Calculated properties

Crystal & Symmetry & Case & Functional & Remark & Result \\
\hline
3R-copper indium oxide & - & - & PET-OMat-S (machine-learned potential) & - & wavenumber of the lowest-lying optical phonon at the Brillouin zone centre (negative if imaginary) 126.6 cm⁻¹ \\
ordered Mg$_{0.5}$Zn$_{0.5}$S & Cm, no. 8 & - & r2SCAN & - & elastic constant C$_{11}$ 108 GPa; elastic constant C$_{12}$ 45.0 GPa; elastic constant C$_{13}$ 51.3 GPa; elastic constant C$_{22}$ 106 GPa; elastic constant C$_{23}$ 51.4 GPa; elastic constant C$_{33}$ 103 GPa \\
rhombohedral Bi (0001)/orthorhombic W$_{2}$C (010) interface & - & - & r2SCAN+rVV10 & - & interfacial work of separation 2.07 J/m2; minimum distance across the interface d$_{min}$ 2.52 Å; contact potential difference -0.48 eV \\
LiPb$_{2}$Br$_{6}$ & Pnnm, no. 58 & - & r2SCAN+rVV10 & - & volume per atom 31.6 Å³/atom \\
Po$_{2}$Te$_{3}$ & R$\bar{3}$m, no. 166 & - & r2SCAN+rVV10, from the Fermi surface & - & average unscreened plasma frequency 9.38 eV \\
Zr$_{2}$MnRh & P4/mmm, no. 123 & - & r2SCAN & - & real part of the dielectric constant at a wavelength of 633 nm -5.8; absorptive part ε$_{2}$ of the complex permittivity for 633 nm light 19 \\
ordered AlAs$_{0.6}$Sb$_{0.4}$ & Cm, no. 8 & (010) surface plane, 6.2 Å slab & MS2 & - & CBM depth below vacuum 4.97 eV \\
Sc$_{2}$SiO$_{4}$(CO$_{3}$) & P$\bar{1}$, no. 2 & - & r2SCAN+SOC & - & r2SCAN+SOC band gap 4.32 eV \\
SrY$_{2}$Si$_{3}$O$_{10}$ & P$\bar{1}$, no. 2 & - & r2SCAN with HSE06 band edges & - & p-type pinning level above the valence band edge 2.01 eV; E$_{C}$ − E$_{F}$ at the n-type dopability limit 1.70 eV \\
C$_{10}$H$_{20}$N$_{6}$NiO$_{8}$S$_{2}$ & P$\bar{1}$, no. 2 & - & r2SCAN+rVV10 & - & V$_{zz}$(Ni) -17.2 ×10²¹ V/m²; nickel electric field gradient (EFG) asymmetry parameter 0.46; Ni quadrupolar coupling constant C$_{Q}$ (absolute value) 67.6 MHz; highest zero-field quadrupole resonance frequency of the Ni nuclei 34.9 MHz; V$_{zz}$(S) 19.4 ×10²¹ V/m²; sulfur electric field gradient (EFG) asymmetry parameter 0.35 \\
CsMgAgS$_{2}$ & Cmme, no. 67 & - & PBEsol & - & calculated bandgap energy 2.21 eV \\
RbSrCl2Br & P4/mbm & (100) surface, 3.8 Å film & WC & - & calculated bandgap energy 3.95 eV \\
Ni3ZnN & Pm-3m & - & r2SCAN & - & volume per atom 10.3 Å³/atom \\
CaMn$_{3}$O(PO$_{4}$)$_{3}$ & P2$_{1}$/m, no. 11 & for T = 300 K & r2SCAN+U & - & phonon thermal conductivity (κ$_{ph}$) 2.0 W m-1 K-1; κ$_{lat}$ without phonon-isotope scattering 2.0 W m-1 K-1; phonon thermal conductivity for a grain size of 100 nm 1.8 W m-1 K-1; phonon thermal diffusivity D$_{ph}$ 0.85 mm²/s; C$_{V}$/V 2.39 MJ/(m³ K); heat-capacity-weighted relative anharmonic linewidth (% of phonon frequency) 3.8 \\
In$_{2}$Ga$_{2}$N$_{3}$As & Cm, no. 8 & (010) surface plane, 8.5 Å slab & PBEsol & - & CBM depth below vacuum 4.62 eV \\
HfTaNiSi$_{2}$ & C2/m, no. 12 & (010) surface plane, 7.6 Å slab & SOGGA & doubtful: it includes the strain energy of another functional's geometry & specific surface energy 2.78 J/m2 \\